- Zr-Ni-Cu compound Zr2Ni2Cu [P4/mbm, no. 127]: DFT (r2SCAN) energy above hull (E_hull) 57 meV per atom, atomization energy per atom 5.25 eV/atom, DOS at EF 0.68 per eV per atom, Sommerfeld parameter γ from the bare DOS at EF 8.05 mJ/(mol K²), calculated density 7.71 g/cm^3